DFT results

Within r2SCAN, Ba2BrInO3 (No. 129) is found to have a mean atomic volume of 20.2 Å³/atom.

Hg2NBr (P63/mmc) was studied in r2SCAN+rVV10, where its energy above the hull (EAH) equals 391 meV atom⁻¹, its E_coh per atom equals 1.81 eV per atom, its density ρ equals 7.67 g/cc and its ΔEf with SOC equals 0.126 eV per atom. In experiments on Hg2NBr (phase not stated), the formation enthalpy is 15 kcal/mol.

GaIn2MnTi4 (No. 123) was studied in r2SCAN, where its site magnetic moment (max.) equals 3.43 μ_B, its saturation magnetic polarisation Js equals 0.00 T, its magnitude of the spin polarization at the Fermi level equals 0.00 % and its min(E_non-FM) − EFM equals -52.5 meV per magnetic atom.

Within HSE06, C12H9ClN4O6 (No. 4) is found to have a computed Eg (direct) of 2.87 eV and a computed energy gap including spin-orbit interaction of 2.87 eV.

Within r2SCAN, AlMn3V2 (No. 65) is found to have a density ρ of 5.94 g/cc, a formation energy ΔEcp relative to the most competing phases of 3 meV atom⁻¹, an E_coh per atom of 4.08 eV per atom and a density of states at the Fermi level of 0.31 per eV per atom.

Within HSE06, Ag2S4SiSr (No. 23) is found to have a computed Eg (direct) of 2.14 eV.

Within r2SCAN, Ir2MnV (No. 25) is found to have an enthalpy of formation of -0.47 eV per atom.

F5InTi (No. 71) was studied in r2SCAN+U, where its mean atomic volume equals 19.2 Å³/atom.

CuHfZnZr (No. 216) was studied in r2SCAN, where its enthalpy of formation equals -0.16 eV per atom.

the Mo3Nb4Ru(0 1 0) surface (No. 47) (Nb2Mo2 termination above Nb2MoRu and, on the other side, Nb2MoRu termination above Nb2Mo2) was studied in r2SCAN, where its average surface energy of the two slab faces equals 2.75 J m⁻² and its isotropic part of the mean tensile surface stress equals 3.1 N/m.

C6H4Ag2N8 (No. 33) was studied in r2SCAN+rVV10, where its energy above the hull (EAH) equals 359 meV atom⁻¹, its E_coh per atom equals 4.78 eV per atom and its density ρ equals 3.06 g/cc.

Within r2SCAN, CuIr3La2Sb4 (No. 115) is found to have a mean Bader basin volume V_Bader of La of 22.4 Å³, a mean Bader basin volume V_Bader of Ir of 24.3 Å³, a mean Bader basin volume V_Bader of Cu of 15.4 Å³ and a mean Bader basin volume V_Bader of Sb of 21.7 Å³.